Computed values

Na2Ni3Cl8 [R-3m] by r2SCAN+U -> splitting between the top valence band and the next same-spin band 0.00 eV
MgTi3Co4 [R-3m], (0001) surface by RPBE (remark: on the Co side of (0001), with the saddle 0.36 eV below the gas) -> RPBE energy barrier for dissociative chemisorption of N2(g) 0.00 eV
amorphous ZrO2 with a crystalline Pd overlayer, with 7 interfacial O atoms per nm² by r2SCAN meta-GGA (remark: a learned potential made the glass; this method failed its lab check) -> EWF 5.972 eV
KCuMgS2 [P2/c] by r2SCAN shifted to the HSE06 gap -> direct absorption onset at α = 1 μm⁻¹ 3.87 eV, calculated optical absorption onset relative to Eg 0.22 eV, direct absorption onset at α = 10 μm⁻¹ 4.47 eV, linear absorption coefficient (direct transitions, 589 nm) 0.00 per μm, ideal solar cell efficiency for a 0.5 μm thick absorber with direct absorption only 0.2 %